DFT results

β-Ga2O3 (space group C2/m), C on O's site next to In on Ga's site by HSE06 hybrid DFT => pairing energy (positive = bound) for EF = Ev + Eg/2 -0.46 eV, pairing energy (positive = bound) for n-type limit, EF = Ec -0.04 eV, pairing energy (positive = bound) for neutral defects -0.18 eV
B1 magnesium oxide, Ga_Mg center by HSE06 hybrid DFT (remark: shallow levels aren't counted) => highest stable q 1 e, most negative stable charge state -1 e
LaPtNiSi (space group R3m, no. 160) by PET-OMat-S (machine-learned potential) => lowest Γ-point phonon frequency excluding acoustic modes (imaginary reported as negative) 78.61 cm⁻¹
CaAgLaGa (space group F-43m) by HSE06 hybrid DFT => calculated energy gap 0.00 eV
Sr3CoRuO6 (space group C2/c, no. 15) by r2SCAN+U => bulk modulus K 113 GPa
HfZn2Si (space group P4/mmm) by r2SCAN meta-GGA => ΔHf -0.32 eV/atom
PrNd2Pm3N6 (space group C2/m, no. 12) by r2SCAN meta-GGA => effective hole mass along a direction tilted 2° from the normal to the b–c plane 0.47 m0, hole effective mass perpendicular to that direction 0.45 m0
Cs3Pb2I2Cl5 (space group I4/mmm, no. 139) by r2SCAN+rVV10 => centre of gravity of the occupied I 5p states with respect to the top of the valence band -1.26 eV, occupation n_3p per Cl atom 5.6, centre of gravity of the occupied Cl 3p states with respect to the top of the valence band -2.78 eV